r2SCAN+rVV10 gives tetragonal PbF4(001) with an orthorhombic YF3(010) overlayer a work of separation of 0.33 J/m², a shortest distance across of 2.44 Å and an interface dipole of 0.03 eV.
r2SCAN+rVV10 predicts that monoclinic TiO(201) with a cementite-type Cr3C(001) overlayer has a work of separation of 4.15 J/m², a shortest distance across of 1.97 Å and a contact potential of 1.49 eV.
r2SCAN+rVV10 gives C-terminated MoC(0001) (tungsten carbide type) covered by W(110) a work of separation of 8.56 J/m², a work of adhesion (at most twice the metal's surface energy) of 7.82 J/m², a contact angle of 0 degrees and a spacing of 1.42 Å.
r2SCAN+rVV10 gives tetragonal CuAlSe2(101) with a tetragonal ZnGeP2(101) overlayer, coincidence cell 2 a work of separation of 1.13 J/m² and a shortest distance across of 2.17 Å.
r2SCAN+rVV10 gives rhombohedral B(01-12) with a rhombohedral Sb2TeSe2(0001) overlayer a work of separation of 2.25 J/m² and a shortest distance across of 2.24 Å.
r2SCAN+rVV10 predicts that tetragonal PdSe(100) with a tetragonal YB4(100) overlayer (remark: this method failed a lab check: work of separation) has a work of separation of 2.57 J/m².
r2SCAN+rVV10 predicts that Pnma HfSi(001) on Fm-3m Au(110), fit 4 has a work of separation of 2.97 J/m², a shortest distance across of 2.35 Å and a contact potential of -1.18 eV.
r2SCAN+rVV10 predicts that Al-terminated Ti2AlN(0001) (211 MAX type) covered by Bi(0001) has a work of separation of 0.80 J/m², a work of adhesion (at most twice the metal's surface energy) of 0.62 J/m², a contact angle of 0 degrees and a spacing of 2.61 Å.
r2SCAN+rVV10 predicts that hexagonal WS2(0001) with a tetragonal FePt(101) overlayer (remark: this method failed a lab check: work of separation) has a work of separation of 1.05 J/m².
r2SCAN+rVV10 gives D019 Ti3Al(0001) with a bct In(101) overlayer a work of separation of 2.46 J/m², a shortest distance across of 2.65 Å and a contact potential of -0.398 eV.
r2SCAN+rVV10 gives Al(001) on HfO2(001) (tetragonal zirconia structure) (remark: this method failed its lab check) a work of separation of 1.12 J/m², a work of adhesion (at most twice the metal's surface energy) of 1.12 J/m² and a contact angle of 94 degrees.
r2SCAN+rVV10 gives B3 BeTe(100) with a high-temperature BaGeO3(001) overlayer a work of separation of 1.26 J/m², a shortest distance across of 1.52 Å and an interface dipole of -2.97 eV.
r2SCAN+rVV10 predicts that fcc Cu(110) with a TiSi2(111) (Fddd) overlayer, coincidence cell 4 has a work of separation of 2.80 J/m², a shortest distance across of 2.22 Å and a contact potential of 0.0390 eV.
r2SCAN+rVV10 predicts that high-temperature BaSiO3(001) with a TiO2(101) (P42/mnm) overlayer has a work of separation of 1.21 J/m², a shortest distance across of 2.03 Å and an interface dipole of 2.72 eV.
r2SCAN+rVV10 gives monoclinic Ta2Se3(10-1) with a hexagonal Mg(10-10) overlayer a work of separation of 0.732 J/m², a shortest distance across of 2.56 Å and a contact potential of -0.966 eV.
r2SCAN+rVV10 predicts that BaO-terminated BaZrO3(001) (cubic perovskite type) covered by NiAl(110) (remark: this method failed a lab check: a work of adhesion's change between two substrates) has a work of separation of 0.860 J/m², a work of adhesion (at most twice the metal's surface energy) of 0.864 J/m² and a contact angle of 125 degrees.
r2SCAN+rVV10 gives tetragonal Mn3Ga(001) with a B2 NdZn(100) overlayer a work of separation of 3.34 J/m², a shortest distance across of 2.52 Å and a contact potential of -0.0625 eV.
r2SCAN+rVV10 predicts that P41212 SiO2(101) on R-3c Cr2O3(0001) has a work of separation of 1.81 J/m², a shortest distance across of 1.61 Å and an interface dipole of 3.31 eV.
r2SCAN+rVV10 gives orthorhombic CaSnO3(010) with an orthorhombic CaTiO3(010) overlayer a work of separation of 3.02 J/m², a shortest distance across of 2.05 Å and an interface dipole of -1.81 eV.
r2SCAN+rVV10 gives β-TeO3(01-12) with a loellingite FeAs2(010) overlayer a work of separation of 2.12 J/m², a shortest distance across of 1.79 Å and an interface dipole of -3.21 eV.
r2SCAN+rVV10 predicts that tetragonal Ir3Si(101) with a face-centered cubic Pt(100) overlayer has a work of separation of 4.55 J/m², a shortest distance across of 2.35 Å and a contact potential of 0.687 eV.
r2SCAN+rVV10 gives hexagonal Na3As(0001) with a cubic CaO(100) overlayer a work of separation of 0.50 J/m², a shortest distance across of 2.23 Å and an interface dipole of 0.04 eV.
r2SCAN+rVV10 gives P4/mbm Hf3Ge2(100) on P42/mnm SnO2(100) (remark: this method failed a lab check: work of separation) a work of separation of 3.79 J/m².
r2SCAN+rVV10 gives trigonal Ti2O(01-11) with an α-Al(100) overlayer a work of separation of 2.64 J/m², a shortest distance across of 2.33 Å and a contact potential of 0.743 eV.